We ran DFT (r2SCAN) on orthorhombic MnGaB (Cmmm) and found that its E above hull is 86 meV per atom, its density of states at the Fermi level is 0.27 per eV per atom, its bare Sommerfeld coefficient is 1.92 mJ/(mol K²) and its mass per unit volume is 6.43 g cm⁻³. When orthorhombic Ca3Ag4Ge4 (Immm) is calculated with DFT (r2SCAN), the E above hull is 37 meV per atom, the cohesive energy of the solid is 3.43 eV/atom, the density of states at the Fermi level is 0.44 per eV per atom, the bare Sommerfeld coefficient is 11.4 mJ/(mol K²) and the mass per unit volume is 6.07 g cm⁻³. When hexagonal ZrMoP (P-62m) is calculated with DFT (r2SCAN), the E above hull is 0.0 meV per atom, the cohesive energy of the solid is 5.98 eV/atom, the density of states at the Fermi level is 0.38 per eV per atom, the bare Sommerfeld coefficient is 2.70 mJ/(mol K²) and the mass per unit volume is 7.57 g cm⁻³. We ran DFT (r2SCAN) on hexagonal HoRhIn (P-62m) and found that its E above hull is 7 meV per atom, its density of states at the Fermi level is 0.58 per eV per atom, its bare Sommerfeld coefficient is 4.08 mJ/(mol K²) and its mass per unit volume is 10.2 g cm⁻³. We ran DFT (r2SCAN) on rhombohedral Ca3TiTa3N8 (R-3m) and found that its E above hull is 41 meV per atom, its cohesive energy of the solid is 6.33 eV/atom, its density of states at the Fermi level is 0.15 per eV per atom, its bare Sommerfeld coefficient is 5.4 mJ/(mol K²), its mass per unit volume is 7.31 g cm⁻³ and its energy of formation including the spin-orbit interaction is -1.457 eV/atom. We ran DFT (r2SCAN) on tetragonal Zr4SiTe2 (I4/mcm) and found that its E above hull is 33 meV per atom, its cohesive energy of the solid is 5.50 eV/atom, its density of states at the Fermi level is 0.61 per eV per atom, its bare Sommerfeld coefficient is 10.01 mJ/(mol K²), its mass per unit volume is 6.86 g cm⁻³ and its energy of formation including the spin-orbit interaction is -0.929 eV/atom. When rhombohedral La6RuIr2Pt (R3) is calculated with DFT (r2SCAN), the E above hull is 46 meV per atom, the cohesive energy of the solid is 5.67 eV/atom, the density of states at the Fermi level is 0.45 per eV per atom, the bare Sommerfeld coefficient is 10.6 mJ/(mol K²), the mass per unit volume is 8.36 g cm⁻³ and the energy of formation including the spin-orbit interaction is -0.657 eV/atom. When hexagonal Ti2SiC (P63/mmc) is calculated with DFT (r2SCAN), the E above hull is 34 meV per atom, the cohesive energy of the solid is 6.27 eV/atom, the density of states at the Fermi level is 0.36 per eV per atom, the bare Sommerfeld coefficient is 3.36 mJ/(mol K²) and the mass per unit volume is 4.39 g cm⁻³. We ran DFT (r2SCAN) on cubic CaYMgIn (F-43m) and found that its E above hull is 37 meV per atom, its cohesive energy of the solid is 2.96 eV/atom, its density of states at the Fermi level is 0.44 per eV per atom, its bare Sommerfeld coefficient is 4.12 mJ/(mol K²) and its mass per unit volume is 4.03 g cm⁻³. We ran DFT (r2SCAN) on cubic LaYIrZn (F-43m) and found that its E above hull is 107 meV per atom, its cohesive energy of the solid is 4.72 eV/atom, its density of states at the Fermi level is 0.49 per eV per atom, its bare Sommerfeld coefficient is 4.64 mJ/(mol K²), its mass per unit volume is 8.88 g cm⁻³ and its energy of formation including the spin-orbit interaction is -0.549 eV/atom. We ran r2SCAN+rVV10 on Rb2MgUTe4 (P2/m) and found that its E above hull is 27 meV per atom, its cohesive energy of the solid is 3.59 eV/atom, its density of states at the Fermi level is 0.28 per eV per atom, its bare Sommerfeld coefficient is 5.28 mJ/(mol K²), its mass per unit volume is 5.43 g cm⁻³ and its energy of formation including the spin-orbit interaction is -1.150 eV/atom. We ran r2SCAN+rVV10 on YbTc2O8 (P-3m1) and found that its E above hull is 0.0 meV per atom, its cohesive energy of the solid is 5.48 eV/atom, its density of states at the Fermi level is 0.36 per eV per atom, its bare Sommerfeld coefficient is 9.3 mJ/(mol K²), its mass per unit volume is 5.05 g cm⁻³ and its energy of formation including the spin-orbit interaction is -1.996 eV/atom.